First-principles data

| compound | symmetry | method | αc (300 K, MLIP) [×10⁻⁶ K⁻¹] |
|---|---|---|---|
| HfGeO4 | I41/a | a learned potential, quasi-harmonic to first order, on a structure that the potential relaxed and DFT didn't | 6.3 |